trigonal Ba3ZrSn2O9 (#164) (300 K) was studied in DFT-r2SCAN, where its a-axis lattice thermal conductivity equals 7.4 W m-1 K-1, its b-direction phonon thermal conductivity kph equals 7.4 W m-1 K-1 and its lattice thermal conductivity along [001] equals 7.3 W m-1 K-1. trigonal indium tellurate (#150) (300 K) was studied in DFT-r2SCAN, where its a-axis lattice thermal conductivity equals 8.2 W m-1 K-1, its b-direction phonon thermal conductivity kph equals 8.2 W m-1 K-1 and its lattice thermal conductivity along [001] equals 8.5 W m-1 K-1. TeS2 (C2) (at 300 K) was studied in r2SCAN+rVV10, where its lattice thermal conductivity (kL) equals 2.4 W m-1 K-1, its κL (isotopically pure) equals 2.4 W m-1 K-1, its κL at 100 nm grain size equals 1.8 W m-1 K-1, its lattice thermal diffusivity equals 1.7 mm²/s, its isochoric heat capacity per unit volume equals 1.42 MJ/(m³ K) and its heat-capacity-weighted anharmonic linewidth-to-frequency ratio in percent equals 2.9. rhombohedral NaBa3PaO6 (#167) (300 K) was studied in DFT-r2SCAN, where its lattice thermal conductivity (kL) equals 2.3 W m-1 K-1, its κL (isotopically pure) equals 2.3 W m-1 K-1, its κL at 100 nm grain size equals 1.8 W m-1 K-1, its lattice thermal diffusivity equals 1.1 mm²/s, its isochoric heat capacity per unit volume equals 2.01 MJ/(m³ K) and its heat-capacity-weighted anharmonic linewidth-to-frequency ratio in percent equals 5.0. Within DFT-r2SCAN, triclinic BaAl2GeS6 (#1) (600 K) is found to have an a-axis lattice thermal conductivity of 0.59 W m-1 K-1, a b-direction phonon thermal conductivity kph of 0.59 W m-1 K-1 and a lattice thermal conductivity along [001] of 0.62 W m-1 K-1. orthorhombic thallium pentaphosphide (#26) (300 K) was studied in DFT-r2SCAN, where its a-axis lattice thermal conductivity equals 1.9 W m-1 K-1, its b-direction phonon thermal conductivity kph equals 0.21 W m-1 K-1 and its lattice thermal conductivity along [001] equals 0.42 W m-1 K-1. Within DFT-r2SCAN, tetragonal Tb2Ti2O5S2 (#139) (300 K) is found to have a lattice thermal conductivity (kL) of 6.9 W m-1 K-1, a κL (isotopically pure) of 6.9 W m-1 K-1, a κL at 100 nm grain size of 4.6 W m-1 K-1, a lattice thermal diffusivity of 3.1 mm²/s, an isochoric heat capacity per unit volume of 2.26 MJ/(m³ K) and a heat-capacity-weighted anharmonic linewidth-to-frequency ratio in percent of 2.9. Within DFT-r2SCAN, double perovskite barium indium tantalate (600 K) is found to have a lattice thermal conductivity (kL) of 3.2 W m-1 K-1, a κL (isotopically pure) of 3.2 W m-1 K-1, a κL at 100 nm grain size of 2.8 W m-1 K-1, a lattice thermal diffusivity of 1.2 mm²/s, an isochoric heat capacity per unit volume of 2.74 MJ/(m³ K) and a heat-capacity-weighted anharmonic linewidth-to-frequency ratio in percent of 5.2. CeSe2Br2 (C2/m) (at 300 K) was studied in r2SCAN+rVV10, where its lattice thermal conductivity (kL) equals 0.79 W m-1 K-1, its κL (isotopically pure) equals 0.79 W m-1 K-1, its κL at 100 nm grain size equals 0.63 W m-1 K-1, its lattice thermal diffusivity equals 0.61 mm²/s, its isochoric heat capacity per unit volume equals 1.29 MJ/(m³ K) and its heat-capacity-weighted anharmonic linewidth-to-frequency ratio in percent equals 3.6. Within r2SCAN+U, o-erbium manganite (300 K) is found to have a lattice thermal conductivity (kL) of 5.1 W m-1 K-1, a κL (isotopically pure) of 5.1 W m-1 K-1, a κL at 100 nm grain size of 3.7 W m-1 K-1, a lattice thermal diffusivity of 1.7 mm²/s, an isochoric heat capacity per unit volume of 2.93 MJ/(m³ K) and a heat-capacity-weighted anharmonic linewidth-to-frequency ratio in percent of 2.0. NaMnP (P4/nmm) (at 300 K) was studied in DFT-r2SCAN, where its a-axis lattice thermal conductivity equals 7.5 W m-1 K-1, its b-direction phonon thermal conductivity kph equals 7.5 W m-1 K-1 and its lattice thermal conductivity along [001] equals 3.0 W m-1 K-1. trigonal FeGaTeO6 (#163) (300 K) was studied in r2SCAN+U, where its a-axis lattice thermal conductivity equals 9.4 W m-1 K-1, its b-direction phonon thermal conductivity kph equals 9.4 W m-1 K-1 and its lattice thermal conductivity along [001] equals 8.8 W m-1 K-1. rhombohedral Ba2NdSbO6 (#148) (300 K) was studied in DFT-r2SCAN, where its a-axis lattice thermal conductivity equals 1.4 W m-1 K-1, its b-direction phonon thermal conductivity kph equals 1.4 W m-1 K-1 and its lattice thermal conductivity along [001] equals 1.5 W m-1 K-1. Within DFT-r2SCAN, Ti2Cu (I4/mmm) (at 600 K) (remark: metallic, and in good metals electrons carry most of the heat; by r2SCAN, their part is 28 W/(m K) at 300 K; the lattice part leaves out scattering by electrons, so may be too high) is found to have an a-axis lattice thermal conductivity of 4.0 W m-1 K-1, a b-direction phonon thermal conductivity kph of 4.0 W m-1 K-1 and a lattice thermal conductivity along [001] of 3.2 W m-1 K-1. Within DFT-r2SCAN, monoclinic Eu3(BO3)2 (#15) (300 K) is found to have an a-axis lattice thermal conductivity of 2.8 W m-1 K-1, a b-direction phonon thermal conductivity kph of 2.9 W m-1 K-1 and a lattice thermal conductivity along [001] of 2.5 W m-1 K-1. tetragonal BaNd2CoS5 (#140) (300 K) was studied in DFT-r2SCAN, where its a-axis lattice thermal conductivity equals 1.5 W m-1 K-1, its b-direction phonon thermal conductivity kph equals 1.5 W m-1 K-1 and its lattice thermal conductivity along [001] equals 1.6 W m-1 K-1. Within r2SCAN+U, CaW2O6 (C2/m) (at 600 K) is found to have a lattice thermal conductivity (kL) of 3.1 W m-1 K-1, a κL (isotopically pure) of 3.1 W m-1 K-1, a κL at 100 nm grain size of 2.6 W m-1 K-1, a lattice thermal diffusivity of 1.1 mm²/s, an isochoric heat capacity per unit volume of 2.88 MJ/(m³ K) and a heat-capacity-weighted anharmonic linewidth-to-frequency ratio in percent of 4.2. Within r2SCAN+U, orthorhombic SnVO4 (#65) (300 K) is found to have a lattice thermal conductivity (kL) of 22 W m-1 K-1, a κL (isotopically pure) of 23 W m-1 K-1, a κL at 100 nm grain size of 14 W m-1 K-1, a lattice thermal diffusivity of 8.0 mm²/s, an isochoric heat capacity per unit volume of 2.79 MJ/(m³ K) and a heat-capacity-weighted anharmonic linewidth-to-frequency ratio in percent of 1.7. Within r2SCAN+U, double perovskite Sr2CoNbO6 (#225) (300 K) is found to have a lattice thermal conductivity (kL) of 8.7 W m-1 K-1, a κL (isotopically pure) of 8.8 W m-1 K-1, a κL at 100 nm grain size of 7.1 W m-1 K-1, a lattice thermal diffusivity of 3.2 mm²/s, an isochoric heat capacity per unit volume of 2.74 MJ/(m³ K) and a heat-capacity-weighted anharmonic linewidth-to-frequency ratio in percent of 1.8. Within DFT-r2SCAN, luzonite Ga0.75Al0.25As (300 K) is found to have a lattice thermal conductivity (kL) of 36 W m-1 K-1, a κL (isotopically pure) of 36 W m-1 K-1, a κL at 100 nm grain size of 13 W m-1 K-1, a lattice thermal diffusivity of 21 mm²/s, an isochoric heat capacity per unit volume of 1.67 MJ/(m³ K) and a heat-capacity-weighted anharmonic linewidth-to-frequency ratio in percent of 0.36. olivine lithium ferrophosphate (300 K) was studied in r2SCAN+U, where its lattice thermal conductivity (kL) equals 3.2 W m-1 K-1, its κL (isotopically pure) equals 3.3 W m-1 K-1, its κL at 100 nm grain size equals 2.7 W m-1 K-1, its lattice thermal diffusivity equals 1.2 mm²/s and its isochoric heat capacity per unit volume equals 2.74 MJ/(m³ K). Within DFT-r2SCAN, orthorhombic BaCaGe (#62) (600 K) is found to have an a-axis lattice thermal conductivity of 0.64 W m-1 K-1, a b-direction phonon thermal conductivity kph of 0.77 W m-1 K-1 and a lattice thermal conductivity along [001] of 0.70 W m-1 K-1. BaLa2CoS5 (I4/mcm) (at 600 K) was studied in DFT-r2SCAN, where its a-axis lattice thermal conductivity equals 0.86 W m-1 K-1, its b-direction phonon thermal conductivity kph equals 0.86 W m-1 K-1 and its lattice thermal conductivity along [001] equals 0.86 W m-1 K-1. Within DFT-r2SCAN, SrZnSbF (P4/nmm) (at 300 K) (remark: These force constants put the top of the spectrum at 290 cm⁻¹, where frozen waves give 316, so the fit is doubtful) is found to have an a-axis lattice thermal conductivity of 3.1 W m-1 K-1, a b-direction phonon thermal conductivity kph of 3.1 W m-1 K-1 and a lattice thermal conductivity along [001] of 1.2 W m-1 K-1.